Crystal	Symmetry	Case	Functional	Result
orthorhombic NbCu$_{3}$	#59	-	r²SCAN	interband imaginary permittivity ε″ at 0.5 eV 39; interband imaginary permittivity ε″ at 0.75 eV 40; interband imaginary permittivity ε″ at 1 eV 34; interband imaginary permittivity ε″ at 1.25 eV 31; interband imaginary permittivity ε″ at 1.5 eV 26; interband imaginary permittivity ε″ at 2 eV 26
trigonal Sr$_{2}$SeH$_{2}$	#164	-	r2SCAN+D4	electron band mass 0.58 m0
Cd7ZnTe8	F-43m	(210) surface, ending in Te (out of 3 Te) over Te, from the bulk band edges	r2SCAN+rVV10	valence band maximum below the vacuum level 5.9 eV
rhombohedral Rb$_{4}$ZnSb$_{2}$	#166	-	r²SCAN	formation energy -0.6 eV atom⁻¹
Si$_{0.875}$Sn$_{0.125}$/Ge interface, pseudomorphic on Ge(110)	-	-	HSE06 + SOC	conduction-band offset (Ge minus Si$_{0.875}$Sn$_{0.125}$) 0.307 eV; valence-band offset (Si$_{0.875}$Sn$_{0.125}$ minus Ge) -0.408 eV; computed energy gap of Si$_{0.875}$Sn$_{0.125}$ 0.817 eV; computed energy gap of Ge 0.716 eV
Cu2HgSnTe3Se	Cm	calculated at 300 K	r2SCAN+rVV10	median heat-carrier MFP 72 nm; median phonon group velocity (heat-carrying modes) 1.6 km/s; median lifetime of the phonons responsible for heat conduction 43 ps
tetragonal ordered AlP$_{0.25}$As$_{0.5}$Sb$_{0.25}$	#121	-	SCAN	electron band mass 0.26 m0
monoclinic Na$_{3}$TmBi$_{2}$S$_{6}$	#12	-	r2SCAN shifted to the HSE06 gap	static index of refraction (electronic only) 2.63; electronic dielectric constant 6.92; real refractive index (589 nm) 2.86; birefringence Δn at long wavelengths 0.216; optical birefringence at 589 nm 0.293; V$_{d}$ 9.1